DFT results

At the PBEsol level, the neutral point defect V_Cd (next to 1 O) in Cd2OS (P3m1) (supercell of 36 atoms) (remark: doubtful) shows a net spin moment of the cell of 0.251 μB and a largest spin moment on one atom of 0.050 μB.
According to r2SCAN, Na5YbTaP4 (Cc) has a field gradient Vzz (Ta) of -7.79 ×10²¹ V/m², a field gradient's asymmetry (Ta) of 0.56, a quadrupole coupling size (Ta) of 597 MHz and a highest NQR line (Ta) of 124 MHz.
According to PET-OMAD-S (machine-learned potential), Y3PSb2 (P-3m1) has an energy of formation of -1.35 eV/atom.
At the r2SCAN level, Ca2Pt4Zn3Ga (P-4m2) shows a bulk modulus of 110 GPa.
At the r2SCAN+rVV10 level, Pb6HgCl12 (R-3) shows a mean Bader charge (Pb) of 1.35 e, a mean Bader charge (Hg) of 0.02 e and a mean Bader charge (Cl) of -0.67 e.
According to r2SCANh, the point defect Ca_La (7-fold site) in La5YO9 (P31m) (1/10 substitution) has a calculated widest gap near the Fermi level of 4.799 eV, a net spin moment of the cell of 1 μB and a largest spin moment on one atom of 0.137 μB.
At the r2SCAN+rVV10 level, Ba3S2 (R-3m) shows an elastic constant (C11) of 45.4 GPa, an elastic constant (C12) of 15.7 GPa, an elastic constant (C13) of 14.4 GPa, an elastic constant (C33) of 50.3 GPa, an elastic constant (C44) of 0.8 GPa and an elastic constant (C14) of -1.5 GPa.
At the r2SCAN+rVV10 level, C12H34Gd2N2O26P4 (P-1) shows a Curie Weiss temperature of -0.18 K.
At the r2SCAN+rVV10 level, Ag2MnP2S6 (C2/c) (at 300 kelvin) shows a frequency below which heat is carried in 100 nm grains (50%) of 44 cm-1 and a frequency below which heat is carried in 100 nm grains (90%) of 122 cm-1.
According to HSE06, the V_Ge–P_Ge complex in quartz-type germanium oxide (remark: P_Ge–v_Ge(-3) may not be converged; P_Ge–v_Ge can rearrange into a lower defect; v_Ge(-4) may not be converged; v_Ge can rearrange into a lower defect) has a binding energy (positive if they attract) (P_Ge(+1) + v_Ge(-4) → P_Ge–v_Ge(-3)) of 2.76 eV.
At the r2SCAN level, SrGaTeO5 (C2/c) shows a field gradient Vzz (Sr) of 11.6 ×10²¹ V/m², a field gradient's asymmetry (Sr) of 0.01, a quadrupole coupling size (Sr) of 85.3 MHz, a highest NQR line (Sr) of 14.2 MHz, a field gradient Vzz (Ga) of 2.95 ×10²¹ V/m² and a field gradient's asymmetry (Ga) of 0.20.
At the r2SCAN level, Ba8Hf3Sb4O24 (112) (I4/mmm) (outermost layer a half-occupied layer of Sb, subsurface Ba4O12) shows a surface energy of 1.54 J/m2.